Ga3MnSc3 (C2/m) | DFT (r2SCAN) | elastic constant (C11): 150 GPa | elastic constant (C12): 52.5 GPa | elastic constant (C13): 46.4 GPa | elastic constant (C22): 136 GPa | elastic constant (C23): 62.7 GPa | elastic constant (C33): 141 GPa